{"compound": "K3GaO3", "space_group": "C2/m, #12", "method": "r²SCAN", "percentage change in lattice constant a for a volume change of 1%": 0.15, "percentage b-axis strain at 1% volumetric strain": 0.46, "percentage change in lattice constant c for a volume change of 1%": 0.39}
{"compound": "RhSn2", "space_group": "I4/mcm, #140", "method": "r²SCAN", "percentage change in lattice constant a for a volume change of 1%": 0.31, "percentage change in lattice constant c for a volume change of 1%": 0.38}
{"compound": "ScAuGe", "space_group": "P6_3mc, #186", "method": "r²SCAN", "percentage change in lattice constant a for a volume change of 1%": 0.26, "percentage change in lattice constant c for a volume change of 1%": 0.49}
{"compound": "YRu2Si2", "space_group": "I4/mmm", "method": "r²SCAN", "percentage change in lattice constant a for a volume change of 1%": 0.28, "percentage change in lattice constant c for a volume change of 1%": 0.45}